First-principles data

According to r2SCAN with HSE06 band edges, V on Sr's site in Sr2Sn in Pnma (site 4c at 0.15 0.25 0.57, in the growth that favours it most) has an E_f(q = +3, EF = E_VBM) of 2.42 eV, an E_f(q = +2, EF = E_VBM) of 1.76 eV, an E_f(q = +1, EF = E_VBM) of 1.56 eV, an E_f(q = 0, EF = E_VBM) of 1.65 eV, an E_f(q = -1, EF = E_VBM) of 2.23 eV and an E_f(q = -2, EF = E_VBM) of 3.11 eV.
At the PBEsol+DMFT at 600 K level, RuNbO₄ in No. 109 shows a magnetic-ion share of the DMFT DOS at the gap edge where that share is smaller (0 if gapless or if a wide band sets the gap) of 0.00 %.
At the GGA-PBEsol level, ordered Sn₀.₅Si₀.₅P in No. 122 shows a D(E) averaged from about 0.2 eV below to about 0.2 eV above EF of 0.122 states/eV per atom.
According to r²SCAN, Sr₂BiMnS₅ in No. 36 (remark: may be too low, without LO-TO splitting) has a largest phonon frequency in the Brillouin zone of 369 cm^-1.
At the r²SCAN level, Y₆C₃Te₂ in No. 12 shows a second-order elastic constant C11 of 151 GPa, a second-order elastic constant C12 of 46.9 GPa, a second-order elastic constant C13 of 40.7 GPa, a second-order elastic constant C22 of 152 GPa, a second-order elastic constant C23 of 41.3 GPa and a second-order elastic constant C33 of 133 GPa.
According to r²SCAN, Fr₃NpF₇ in No. 8 has an atomic volume of 25.7 Å³/atom.
At the r2SCAN with HSE06 band edges level, an O vacancy in Ge(SeO₃)₂ in No. 205 (in the growth that favours it most) shows a formation energy with the Fermi level at midgap of 1.68 eV.
According to r²SCAN, ScCuPb in No. 189 (+0.8% biaxial strain in the (10-10) plane) has a D(E) averaged from about 0.2 eV below to about 0.2 eV above EF of 0.184 states/eV per atom, an E_strained − E_unstrained of 1.035 meV per atom and a half-trace of the in-plane stress tensor (compression negative) of 1.166 GPa.
At the r²SCAN level, Li2AgBiF6 in R3 shows an E(VB) − E(VB−1) of 0.02 eV.
At the r²SCAN level, the (001) surface of Mn2CoAl3 in P4/mmm (ending in Mn over Al and Mn) shows a work function of 3.73 eV.
According to PET-OMAD-S+D3(BJ) (machine-learned potential), ordered Mg₀.₅Cd₀.₂₅Zn₀.₂₅S in No. 121 has an atomic volume of 21.5 Å³/atom.
According to r2SCAN + spin-orbit coupling, SrCu₂F₈ in No. 97 (remark: The holes are so heavy that they may hop rather than move in bands, which the calculation assumes) has an intrinsic Seebeck coefficient along the a axis at 900 K of 285 uV/K and an intrinsic Scc(900 K) of -944 uV/K.
At the r²SCAN level, La₅Nb₂O₁₂ in No. 12 shows a magnetic moment per atom of 0.00 Bohr magnetons per atom.
At the HSE level, CaNiSi in No. 129 shows an atomic volume of 18.6 Å³/atom.
According to r²SCAN, RhPd₁₄Sn in No. 38 has a formation energy per atom of -0.09 eV per atom.
According to r²SCAN, germanium monosulfide (GeS) in No. 38 has a D(E) averaged from about 0.4 eV below to about 0.4 eV above EF of 0.062 states/eV per atom.